Simulation summary

formula & space group & theory & result \\
\hline
double perovskite yttrium nickel manganite & - & r2SCAN+U & electrons per atom (filled shells, Y 4d) 1.2; band centre from the valence band top (filled shells, Y 4d) -3.22 eV; electrons per atom (filled shells, Ni 3d) 8.2; band centre from the valence band top (filled shells, Ni 3d) -2.79 eV; electrons per atom (filled shells, Mn 3d) 4.8; band centre from the valence band top (filled shells, Mn 3d) -4.00 eV \\
HgSe (mercuric selenide) & #136 & r2SCAN+rVV10 & electrons per atom (filled shells, Hg 5d) 10; band centre from the Fermi level (filled shells, Hg 5d) -6.64 eV; electrons per atom (filled shells, Se 4p) 4.9; band centre from the Fermi level (filled shells, Se 4p) -2.53 eV \\
C16H6Cl14Si2 & P-1 & r2SCAN+rVV10 & electrons per atom (filled shells, Si 3p) 1.9; electrons per atom (filled shells, C 2p) 3.0; electrons per atom (filled shells, H 1s) 0.7; band centre from the valence band top (filled shells, H 1s) -5.41 eV; electrons per atom (filled shells, Cl 3p) 5.2; band centre from the valence band top (filled shells, Cl 3p) -3.08 eV \\
trirutile cobalt(II) antimonate & - & r2SCAN+U & electrons per atom (filled shells, O 2p) 5.1; band centre from the valence band top (filled shells, O 2p) -3.53 eV \\